| Crystal | Symmetry | Method | Result |
|---|---|---|---|
| Ta2Nb2SiP7 | P1 | r2SCAN | volume of the conventional unit cell (12 atoms) 193.4 Å³ |
| AgCd2InS4 (silver cadmium indium sulfide) | Pmn2_1 | r2SCAN | cell volume V 400.6 Å³; number of formula units Z 2; volume per atom 25.04 Å³ |
| LiPr(SO4)2 | P2_1/c | r2SCAN | volume of the unit cell (48 atoms) 629.8 Å³ |
| KLi(NO3)2 | R-3 | r2SCAN | conventional cell volume (hexagonal axes) 375.9 Å³; number of atoms in the cell 30 |
| TaS2 | R-3m | PBE+D3(BJ) | cell volume V (hexagonal axes) 171.1 Å³; number of atoms in the cell 9; volume per atom 19.01 Å³ |
| LaCrAsO | P4/nmm | r2SCAN | conventional cell volume (Z = 2) 151.1 Å³ |
| Mg2Cd2CaZnSe6 | Cm | r2SCAN | unit cell volume 669.3 Å³; number of atoms in the cell 24; volume per atom 27.89 Å³ |
| YAgS2 (yttrium silver sulfide) | I4_1md | r2SCAN | unit cell volume 352.0 Å³; number of atoms in the cell 16 |
| Ga2Al2As3Sb | Cmm2 | GFN1-xTB (tight binding) | cell volume 382.5 Å³; number of formula units Z 2 |
| CaPdIn4 intermetallic | Cmcm | r2SCAN+D3(BJ) | unit cell volume (Z = 4) 555.6 Å³; volume per atom 23.15 Å³ |
| LaPtGaO6 (lanthanum platinum gallium oxide) | P312 | MACE-MPA-0 (machine-learned potential) | unit cell volume 122.8 Å³; number of formula units Z 1 |
| Cu2Zn4AlSi (copper zinc aluminum silicide) | P-6m2 | r2SCAN+SOC | unit cell volume 114.2 Å³; number of formula units Z 1 |
| fcc indium | - | optPBE-vdW | volume of the unit cell (4 atoms) 112.7 Å³ |
| LaW2SiGeC | P4mm | rev-vdW-DF2 | cell volume V (6 atoms) 100.8 Å³ |
| K2B2S5 | Pbcn | HSE06 | unit cell volume (36 atoms) 1200 Å³ |
| In2SeS | P6_3mc | PET-OMat-S+D3(BJ) (machine-learned potential) | volume of the conventional unit cell 223.2 Å³; number of formula units Z 2 |
| SrCu4P2 | R-3m | HSE12s | unit cell volume (hexagonal axes) 337.7 Å³; number of formula units Z 3 |
| Mg2MnAu9 intermetallic | P4/mmm | r2SCAN | conventional cell volume (Z = 1) 207.0 Å³ |
| LaBiGa2O6 (lanthanum bismuth gallium oxide) | Imm2 | r2SCAN | cell volume V 235.4 Å³; number of formula units Z 2 |
| Cd2HgBeTe4 | Cm | PET-OMat-S (machine-learned potential) | volume of the unit cell 521.7 Å³; number of formula units Z 2 |
| KNaZn2P2 (potassium sodium zinc phosphide) | P-3m1 | HSE06 | volume of the unit cell (6 atoms) 134.3 Å³ |
| PtNi6CuAl8 intermetallic | Pmmm | PET-OMat-S (machine-learned potential) | unit cell volume (16 atoms) 200.3 Å³ |
| KNaIn2S4 (potassium sodium indium sulfide) | R-3m | r2SCAN | conventional cell volume (hexagonal axes) 538.1 Å³; number of formula units Z 3 |
| tungsten mononitride | I4_1md | HSE06 | volume of the conventional unit cell 80.17 Å³; number of formula units Z 4; volume per atom 10.02 Å³ |